First-principles data

- CaZr₅C₃ in P2/c: r²SCAN (remark: the magnetic order is undecided) largest atomic magnetic moment 0.17 μB, saturation magnetization 0.02 T, abs((N_↑ − N_↓)/(N_↑ + N_↓)) at E_F 2 %
- AgMgIn₂Te₄ in Fmm2: r2SCAN+rVV10 bulk resistivity times mean free path along the axis where the product is largest 260 ×10⁻¹⁶ Ω m²
- Sc₄GeTe₄ in C2/m: HSE06 with spin–orbit coupling intrinsic S at 300 K -21 uV/K, intrinsic S at 600 K -31 uV/K, intrinsic S at 900 K -34 uV/K
- WFeRhPt in I-4m2: r²SCAN elastic tensor component C11 366 GPa, elastic tensor component C12 239 GPa, elastic tensor component C13 194 GPa, elastic tensor component C33 467 GPa, elastic tensor component C44 162 GPa, elastic tensor component C66 233 GPa
- Ba₂Au₃Si in Pmm2: r²SCAN lowest zone-centre optic mode frequency (negative when imaginary) 50.86 1/cm
- Rb₂KNpO₅ in Immm: r2SCAN shifted to the HSE06 gap with spin–orbit coupling n (E ∥ a, λ = 589 nm) 1.89, real part of the refractive index for E ∥ b at 589 nm 1.87, refractive index along the c axis at 589 nm 1.89
- YSc₂N₃ in P3̄m1, Mg_Sc, Δμ at the growth limit of lowest defect ΔH_f: r2SCAN with HSE06 band edges charge-state 0 formation energy (E_F at the VB maximum) 1.44 eV, charge-state -1 formation energy (E_F at the VB maximum) 1.44 eV
- GdAmV₂O₈ in I4̄m2: HSE theoretical energy gap 2.97 eV
- Y₃Co₄ in Immm: r²SCAN (remark: metallic, and in good metals electrons carry most of the heat) ratio of bulk modulus to shear modulus 2.27, longitudinal acoustic velocity 4.69 km/s, S-wave velocity V_S 2.47 km/s, Debye sound velocity v_D 2.76 km/s, Debye temp. 306 K, glass limit of κ_lat 0.74 W/(m·K)
- NiRuF6 in P312, -1% uniaxial strain along [1-100]: AM05 theoretical energy gap 0.00 eV
- Tl₂CaPbO₆ in R3: r²SCAN ab-plane hole mass 7.0 m0, hole mass parallel to the c-axis 6.1 m0
- ZnS in P3m1, Bi_S (site 7 of 8), 1 in every 24 substituted: HLE16 highest spin moment of any atom 0.382 μB